Computed values

K2Ca3Si3O10 in C2/c
functional: r²SCAN
NN Si–O separation: 1.59 Å
NN Ca–O separation: 2.25 Å
NN K–O separation: 2.71 Å

Mg3PdCu in Cmcm
functional: r²SCAN
NN Mg–Pd separation: 2.69 Å
NN Mg–Cu separation: 2.71 Å

SrPdZrTe3 in P2_1/m
functional: r²SCAN+rVV10
NN Pd–Te separation: 2.66 Å
NN Zr–Te separation: 2.78 Å
NN Sr–Te separation: 3.27 Å

C10H6N2S3 in P2_1
functional: r²SCAN+rVV10
NN C–H separation: 1.08 Å
NN C–N separation: 1.34 Å
shortest C–C bond length: 1.37 Å
NN C–S separation: 1.64 Å

Na3FeTe2O9 in C2/m
functional: r²SCAN+U
NN Te–O separation: 1.86 Å
NN Fe–O separation: 1.96 Å
NN Na–O separation: 2.54 Å

C20H22Br2N2O2 in P-1
functional: r²SCAN+rVV10
NN H–O separation: 0.98 Å
NN C–H separation: 1.08 Å
NN C–N separation: 1.33 Å
shortest C–C bond length: 1.36 Å
NN H–Br separation: 2.31 Å

Pb2P3O10 in Cm
functional: r²SCAN
NN P–O separation: 1.49 Å
NN Pb–O separation: 2.36 Å

ScMg2Ge in P4/mmm
functional: r²SCAN
shortest Mg–Mg bond length: 2.95 Å
NN Sc–Ge separation: 2.95 Å

Nb6VAl in Pm-3
functional: r²SCAN
shortest Nb–Nb bond length: 2.54 Å
NN Nb–V separation: 2.88 Å
NN Nb–Al separation: 2.90 Å

Sc6PoO12 in R-3
functional: r²SCAN
NN Po–O separation: 2.03 Å
NN Sc–O separation: 2.05 Å

Ni2PtP in Cmcm
functional: r²SCAN
NN Ni–P separation: 2.24 Å
NN Pt–P separation: 2.38 Å

LaCoAl in C2/m
functional: r²SCAN
NN Co–Al separation: 2.46 Å
NN La–Co separation: 2.54 Å